DFT results

Within DFT-r2SCAN, the Ca-Pt-Au-Al compound Ca₂Pt₃Au₃Al₄ (Cmmm) is found to have a conventional cell volume (24 atoms) of 443.0 Å³ and a volume per atom of 18.46 Å³.
Nb3C4 (Immm) was studied in DFT-r2SCAN, where its conventional cell volume equals 146.3 Å³ and its number of formula units Z equals 2.
scandium zirconium carbide (Sc₂Zr₃C₄) (C2/m) was studied in DFT-PBEsol, where its conventional cell volume equals 255.1 Å³ and its number of atoms in the cell equals 18.
WTiCV (R3m) was studied in PET-MAD-S 1.6 (machine-learned potential), where its conventional cell volume (hexagonal axes) equals 156.3 Å³, its number of formula units Z equals 3 and its volume per atom equals 13.03 Å³.
metamunirite (sodium metavanadate) was studied in r2SCAN+rVV10, where its conventional cell volume (Z = 4) equals 265.0 Å³ and its volume per atom equals 13.25 Å³.
Within MACE-MPA-0 (machine-learned potential), Al₃BSb₄ (R3m) is found to have a conventional cell volume (hexagonal axes, 24 atoms) of 650.4 Å³.
SnS₂O₇ (P2₁) was studied in DFT-PBE, where its conventional cell volume (Z = 2) equals 389.8 Å³.
hausmannite (trimanganese tetraoxide) was studied in BEEF-vdW, where its conventional cell volume (Z = 4) equals 326.2 Å³.
Ta4RhAl (I422) was studied in DFT-HSE06, where its conventional cell volume equals 203.6 Å³ and its number of formula units Z equals 2.
Within DFT-r2SCAN, BeSiP₂ (P4̄m2) is found to have a conventional cell volume of 66.56 Å³ and a number of atoms in the cell of 4.
the Zr-Nb-Ir compound ZrNbIr₂ (Amm2) was studied in BLYP, where its conventional cell volume equals 147.4 Å³ and its number of atoms in the cell equals 8.
BaSrHf2O6 (P4/mmm) was studied in RPBE, where its conventional cell volume equals 148.8 Å³, its number of formula units Z equals 1 and its volume per atom equals 14.88 Å³.
NaMgF3 (Pnma) was studied in DFT-r2SCAN, where its conventional cell volume equals 222.4 Å³ and its number of atoms in the cell equals 20.
the Sr-Zn-Sn compound SrZnSn₃ (I4mm) was studied in SOGGA11, where its conventional cell volume (Z = 2) equals 296.4 Å³.
the Sr-Pt-Pd-Ga compound SrPtPdGa₂ (I4̄m2) was studied in DFT-r2SCAN, where its conventional cell volume (10 atoms) equals 199.7 Å³.
Within HSEsol, InAlGaAs₂Sb (P1) is found to have a conventional cell volume of 311.3 Å³ and a number of formula units Z of 2.
Within rVV10, C₁₀H₁₂As₂ (P1̄) is found to have a conventional cell volume of 507.4 Å³, a number of formula units Z of 2 and a volume per atom of 10.57 Å³.
the Ba-Zn-Ga compound BaZnGa (Pmma) was studied in DFT-r2SCAN, where its conventional cell volume equals 172.5 Å³ and its number of atoms in the cell equals 6.
Within r2SCAN+rVV10, the Cs-Pd compound Cs₄Pd (P4/mcc) is found to have a conventional cell volume (Z = 2) of 726.5 Å³ and a volume per atom of 72.65 Å³.
Within DFT-PBE, Cd3ZnTe4 (Cm) is found to have a conventional cell volume of 1093 Å³ and a number of formula units Z of 4.
Within DFT-r2SCAN, the V-W-Fe compound V₂WFe (P4/mmm) is found to have a conventional cell volume of 54.32 Å³, a number of atoms in the cell of 4 and a volume per atom of 13.58 Å³.
cesium magnesium indium phosphide (Cs₂Mg₄In₂P₃) (I4/mmm) was studied in DFT (LDA), where its conventional cell volume (Z = 2) equals 615.3 Å³.
Within HISS, CdHg₃Te₃Se (Cm) is found to have a conventional cell volume of 528.4 Å³ and a number of atoms in the cell of 16.
Within DFT-r2SCAN, rubidium copper sulfide (RbCu₂S₃) (Cmcm) is found to have a conventional cell volume of 526.3 Å³, a number of formula units Z of 4 and a volume per atom of 21.93 Å³.